Calculations on Nb<sub>2</sub>AuC in R-3m with DFT (PBEsol) yield a volume of the unit cell (hexagonal axes, 12 atoms) of 176.0 Å³.

Calculations on B<sub>12</sub>AsP in R3m with r2SCAN+D4 yield a unit cell volume (hexagonal axes, Z = 3) of 374.0 Å³ and a volume per atom of 8.905 Å³.

Calculations on Si<sub>2</sub>CO<sub>6</sub> in Cmcm with r2SCAN+rVV10 yield a unit cell volume (Z = 16) of 1947 Å³.

With DFT (PBEsol), we obtain for TiMn<sub>2</sub>Co<sub>6</sub>As<sub>6</sub> in R-3 a unit cell volume (hexagonal axes, Z = 3) of 624.5 Å³.